Simulation summary

Calculations on CaSn(CO3)2 (P21/c) with r2SCAN+rVV10 yield a volume of the conventional unit cell (Z = 4) of 490.4 Å³.

Calculations on NaSrVSiO6 (F-43m) with r2SCAN yield a unit-cell volume (Z = 4) of 397.2 Å³.

Calculations on PtCs₂F₆ (#225) with r2SCAN yield a cell volume V (36 atoms) of 731.6 Å³.

Calculations on Al₂CuMn (#139) with r2SCAN yield a cell volume of 107.5 Å³, a number of formula units Z of 2 and a volume per atom of 13.44 Å³.

Calculations on Pt₃Ba₂ (#166) with r2SCAN+SOC yield a unit cell volume (hexagonal axes, Z = 3) of 425.8 Å³.

Calculations on InSbS₂ (#8) with r2SCAN+rVV10 yield a unit cell volume (8 atoms) of 204.8 Å³.

With r2SCAN, we obtain for NpBaO₃ (#62) a volume of the conventional unit cell (20 atoms) of 341.0 Å³.

Calculations on AuCu₃S₂ (#155) with r2SCAN yield a cell volume (hexagonal axes) of 339.8 Å³ and a number of formula units Z of 3.

Calculations on PdSe₅ (#10) with PBEsol yield a conventional cell volume (Z = 1) of 125.4 Å³ and a volume per atom of 20.90 Å³.

Calculations on NbCrNa₂O₄ (#194) with r2SCAN yield a unit cell volume of 168.0 Å³, a number of atoms in the cell of 16 and a volume per atom of 10.50 Å³.

Calculations on PbLa2TiO6 (R-3) with r2SCAN+rVV10 yield a volume of the conventional unit cell (hexagonal axes, Z = 3) of 442.2 Å³ and a volume per atom of 14.74 Å³.

Calculations on InAgRb₂Cl₆ double perovskite with PBEsol yield a unit cell volume (Z = 4) of 1095 Å³.

With r2SCAN, we obtain for PbHfBa₂O₆ (#123) a cell volume of 150.7 Å³ and a number of atoms in the cell of 10.

With PET-OMat-S+D3(BJ) (machine-learned potential), we obtain for ZnMgTe₂ (#8) a cell volume (16 atoms) of 489.2 Å³.

With r2SCAN, we obtain for Sn₂NiBa (#166) a cell volume V (hexagonal axes) of 325.7 Å³ and a number of formula units Z of 3.

Calculations on NiAs-type AlAs (#194) with MS2 yield a unit cell volume (4 atoms) of 71.80 Å³ and a volume per atom of 17.95 Å³.